First-principles data

formula	symmetry	case	method	remark	result
amorphous Hf₀.₆₃Si₀.₂₅La₀.₁₂O₁.₉₄	-	-	r²SCAN	a learned potential made the glass	ε(0) 16.027
CdZn3Ge2O8	R-3m	on the lattice of CdZn3Sn2O8	r²SCAN+rVV10	-	calculated energy gap 1.2 eV
Bi₂AuAs	R3̄m, rhombohedral	-	r²SCAN+rVV10	-	plasma frequency 8.91 eV; RMS Fermi velocity 13.3 ×10⁵ m/s; ρ0λ product 8.78 ×10⁻¹⁶ Ω m²; ħω_p,min 8.80 eV; highest plasma frequency ωp in any direction 9.15 eV; figure of merit ρλ along the optimal transport axis 8.40 ×10⁻¹⁶ Ω m²
AuNi4In	P-6m2	-	GGA-PBEsol	-	E_f 0.1 eV/atom
Sn₃AuCa₃Ge₂	P31m, trigonal	-	LDA	-	near-Fermi-level density of states (DOS, window half-width ≈ 0.4 eV) 0.394 states/eV per atom
Sn₆AgCu	R3̄, rhombohedral	-	GGA-PBEsol	without LO-TO splitting	highest optical phonon frequency at Γ 195 1/cm
Y3Fe2Si3	Cmcm	-	r²SCAN	-	total magnetic moment per atom 0.0 μB/atom
C_Ge or C_Si at the Si₀.₅Ge₀.₅/Ge(001) heterointerface	-	2D concentration of 1.55×10¹⁴ atoms per cm²	HSE	the alloy is an ordered stand-in	energy change on moving the impurity from the main interface site to a substitutional site in the germanium interior 0.21 eV; energy for Ge-site substitution in the second Si₀.₅Ge₀.₅ atomic layer with respect to the main interfacial site 0.07 eV; energy for Si-site substitution in the second Si₀.₅Ge₀.₅ atomic layer with respect to the main interfacial site 0.00 eV; energy at the Ge site in bulk Si₀.₅Ge₀.₅ relative to the main interface site 0.05 eV
TlBS₃	P2₁/c, monoclinic	-	HSE	-	calculated energy gap 2.6 eV
Al6As5Sb	P3m1	-	GGA-PBEsol	-	S-wave velocity of the polycrystalline material 3.068 km s⁻¹; elastic Debye temperature θD 353.5 K
AuAg₃La₃	Imm2, orthorhombic	-	r²SCAN	-	avg. Bader vol. (La) 25.9 Å^3; avg. Bader vol. (Ag) 27.8 Å^3; avg. Bader vol. (Au) 27.8 Å^3
TeSe2	C2	sheet, 1 layer	SCAN+rVV10	doubtful: it relaxed to a cell whose proportions differ from the given one's by over 8%	E_vac − E_CBM 3.8 eV